Hf4ZrS9Te in P3m1, +3% uniaxial strain along [11-20], other dimensions held
functional: r2SCAN+SOC
density of states N(E) averaged over approximately EF ± 0.4 eV: 0.188 states/eV per atom

Zn3Ga3Al2 in P-1
functional: r2SCAN
Al 3p orbital occupancy per atom: 2.3
occupied Al 3p band centre relative to EF: -4.87 eV

SrCa3Zn4 in P4/mmm
functional: r2SCAN
absolute value of eQV_zz/h at the zinc nucleus: 2.10 MHz
highest nuclear quadrupole resonance frequency of zinc: 0.589 MHz

H6O2ICl in R3m, -3% biaxial strain in the (0001) plane
functional: rVV10
strain energy per atom: 2.148 meV/atom
direction-averaged in-plane stress σip (positive for tension): -0.795 GPa